First-principles data

DFT (r2SCAN) predicts that NbNi3P2 [Pm] has a number of electrons in occupied 4d states per Nb atom of 4.5, an occupied Nb 4d band center relative to the Fermi level of -3.42 eV, a number of electrons in occupied 3d states per Ni atom of 8.9, an occupied Ni 3d band center relative to the Fermi level of -2.43 eV, a number of electrons in occupied 3p states per P atom of 3.7 and an occupied P 3p band center relative to the Fermi level of -5.57 eV. r2SCAN+U predicts that rhombohedral FeNi2O24P6Ti3 [R3, #146] has an energy above the hull (EAH) of 29 meV per atom and a ρ of 3.41 g/cm3.